Simulation summary

LaIrSb₂ (space group Cmmm) by r2SCAN+rVV10 → ρ × λ (worst axis) 99.0 ×10⁻¹⁶ Ω m²
WPd₁₂Sn₃ (space group P4/mmm) by DFT (r2SCAN) → ρ × λ (worst axis) 60.5 ×10⁻¹⁶ Ω m², transport spin polarization P_t 18 %
MgRuGa (space group Amm2) by DFT (r2SCAN) → ρ × λ (worst axis) 16.0 ×10⁻¹⁶ Ω m²
TaNi₉Sn₂ (space group P4/mmm) by DFT (r2SCAN) → ρ × λ (worst axis) 68.4 ×10⁻¹⁶ Ω m²
ScHf₃Al₈ (space group R3m) by DFT (r2SCAN) → ρ × λ (worst axis) 28.9 ×10⁻¹⁶ Ω m²
Ti₈WSb₂ (space group Immm) by DFT (r2SCAN) → ρ × λ (worst axis) 67.7 ×10⁻¹⁶ Ω m²
Ca3Pt2Zn9 (space group Immm) by DFT (r2SCAN) → ρ × λ (worst axis) 20.5 ×10⁻¹⁶ Ω m²
Mg₃ZnIn₁₂ (space group P4/mmm) by DFT (r2SCAN) → ρ × λ (worst axis) 12.7 ×10⁻¹⁶ Ω m²
Ca2Ir4GaP3 (space group P-4m2) by DFT (r2SCAN) → ρ × λ (worst axis) 66.8 ×10⁻¹⁶ Ω m²
Nb₄AuC₂Sb (space group P6̄m2) by DFT (r2SCAN) → ρ × λ (worst axis) 44.9 ×10⁻¹⁶ Ω m²
Ca₄Pt₃Ge (space group Pmm2) by DFT (r2SCAN) → ρ × λ (worst axis) 93.1 ×10⁻¹⁶ Ω m²
MgAu2Zn2Ga2 (space group C2/m) by DFT (r2SCAN) → ρ × λ (worst axis) 14.1 ×10⁻¹⁶ Ω m²
NiSi (space group Pmmn) by DFT (r2SCAN) → ρ × λ (worst axis) 16.1 ×10⁻¹⁶ Ω m²
Ca₂RhAg₃ (space group R3̄m) by DFT (r2SCAN) → ρ × λ (worst axis) 16.7 ×10⁻¹⁶ Ω m²
SmRhIn2 (space group Cmcm) by DFT (r2SCAN) → ρ × λ (worst axis) 19.3 ×10⁻¹⁶ Ω m²
Sc₂Au₈Zn (space group Immm) by DFT (r2SCAN) → ρ × λ (worst axis) 22.8 ×10⁻¹⁶ Ω m²
LaScZn4 (space group P6/mmm) by DFT (r2SCAN) → ρ × λ (worst axis) 19.0 ×10⁻¹⁶ Ω m²
AuZnGa₄ (space group P222) by DFT (r2SCAN) → ρ × λ (worst axis) 15.2 ×10⁻¹⁶ Ω m²
ScV₆Ga₆ (space group Immm) by DFT (r2SCAN) → ρ × λ (worst axis) 31.0 ×10⁻¹⁶ Ω m², transport spin polarization P_t 6 %
Sc5AsSe4 (space group Immm) by DFT (r2SCAN) → ρ × λ (worst axis) 14.1 ×10⁻¹⁶ Ω m²
Y₃Pt₂AuIn₃ (space group P6̄2m) by DFT (r2SCAN) → ρ × λ (worst axis) 31.4 ×10⁻¹⁶ Ω m²
La2Pt3 (space group Immm) by DFT (r2SCAN) → ρ × λ (worst axis) 24.6 ×10⁻¹⁶ Ω m²
Th₆RuTe₂ (space group P6̄2m) by r2SCAN+rVV10 → ρ × λ (worst axis) 22.8 ×10⁻¹⁶ Ω m²
LaCoAl (space group P21/c) by DFT (r2SCAN) → ρ × λ (worst axis) 33.4 ×10⁻¹⁶ Ω m²